| Compound | Space group | Method | Result |
|---|---|---|---|
| LiAlHf2O6 | P4/mmm, no. 123 | GGA-PBEsol | unit cell volume (Z = 1) 128.1 Å³; volume per atom 12.81 Å³ |
| Sr2AuAl | R3m, no. 160 | GGA-PBEsol | unit cell volume (hexagonal axes) 412.6 Å³; number of atoms in the cell 12 |
| W2Fe3P | P63/mmc, no. 194 | GGA-PBEsol | unit cell volume (12 atoms) 140.2 Å³ |
| TiSn3Si4S16 | I-4m2, no. 119 | DFT-LDA | unit cell volume 1028 Å³; number of formula units Z 2 |